Simulation summary

TiSi2O6 (space group C2/c), interstitial O | r²SCAN with HSE06 band edges (remark: further charges may be stable) | emission linewidth at room temperature for hole capture by the -2 charge state 0.73 eV
YBiO4 (space group P2/c), Bi vacancy, in equilibrium with the phases into which the crystal would decompose | r²SCAN with HSE06 band edges | formation energy in the -5 charge state with the Fermi level at the valence band maximum 15.21 eV
Y3C2Sb (space group P63/mmc) | DFT-r2SCAN | magnetic moment per atom 0.07 Bohr magnetons per atom
CsAuC₂ (space group P4/mmm, tetragonal) | DFT-r2SCAN | phonon free energy at 50 K 65 meV atom⁻¹ | phonon free energy at 100 K 57 meV atom⁻¹ | phonon free energy at 200 K 31 meV atom⁻¹ | phonon free energy at 298 K -3 meV atom⁻¹ | phonon free energy at 600 K -146 meV atom⁻¹ | phonon free energy at 1000 K -389 meV atom⁻¹
Au2Al (space group Pnma) | DFT-r2SCAN (remark: without LO-TO splitting) | maximum zone-center phonon frequency (no LO-TO splitting) 306 cm⁻¹
Ti₄WIr₃ (space group I4/mmm, tetragonal) | DFT-r2SCAN | room-temperature resistivity 33.0 μΩ cm
σ-nickel pyrophosphate, evaluated at temperature T = 600 K | r²SCAN+U | cutoff frequency for 50% of the phonon heat transport 70 cm⁻¹ | cutoff frequency for 90% of the phonon heat transport 274 cm⁻¹
Mo₂GaC(0001)/Ni₂Si(100) interface | r²SCAN+rVV10 | ideal work of separation 4.68 J m-2 | closest atomic contact across the interface 2.40 Å | work function of the film minus that of the substrate 0.186 eV
bcc Fe (space group Im-3m) | B3LYP | cell length a 2.922 Å; vs experimental value: a = 2.866 Å (α (bcc), 298 K)
Mg₂FeAsO₆ (space group R3, rhombohedral) | DFT-HSE06 | calculated electronic band gap 3.68 eV
amorphous Ni–N (72 at.% Ni and 28 at.% N) | DFT-r2SCAN (remark: a learned potential made the glass; this method failed its lab check) | lattice thermal conductivity at room temperature 0.69 W/m·K
Ti₂NbVSi₄ (space group Pmmm, orthorhombic), -4.5% (010) biaxial strain | OFR2 | electronic DOS in a window of about ±0.2 eV centered on the Fermi energy 0.427 states/eV per atom | energy difference ΔE with respect to the unstrained lattice 75.19 meV atom⁻¹ | ⟨σ_∥⟩ (tension positive) -20.60 GPa